DFT results

| Crystal | Symmetry | Method | Result |
|---|---|---|---|
| In3CrO6 | R-3 | r²SCAN+U | nearest neighbours (Cr–O) 1.99 Å; nearest neighbours (In–O) 2.13 Å |
| CaAs2P | P-1 | r2SCAN | nearest neighbours (P–P) 2.24 Å; nearest neighbours (As–P) 2.31 Å; nearest neighbours (Ca–As) 2.99 Å |
| CdO | P42/mnm | r2SCAN | nearest neighbours (Cd–O) 2.16 Å |
| C8H16N4O5 | P21 | r²SCAN+rVV10 | nearest neighbours (H–O) 0.98 Å; nearest neighbours (H–N) 1.02 Å; nearest neighbours (C–H) 1.08 Å; nearest neighbours (C–O) 1.23 Å; nearest neighbours (C–N) 1.32 Å; nearest neighbours (C–C) 1.37 Å |
| Ba4RhO6 | R-3c | r2SCAN | nearest neighbours (Rh–O) 2.07 Å; nearest neighbours (Ba–O) 2.61 Å |
| Ba3Fe2SnO9 | P-3m1 | r²SCAN+U | nearest neighbours (Fe–O) 1.96 Å; nearest neighbours (Sn–O) 2.07 Å; nearest neighbours (Ba–O) 2.82 Å |
| CsPuP2S7 | P21/c | r²SCAN+rVV10 | nearest neighbours (P–S) 2.01 Å; nearest neighbours (Pu–S) 2.87 Å; nearest neighbours (Cs–S) 3.46 Å |
| Li6CrF12 | R-3 | r2SCAN | nearest neighbours (Cr–F) 1.74 Å; nearest neighbours (Li–F) 1.91 Å |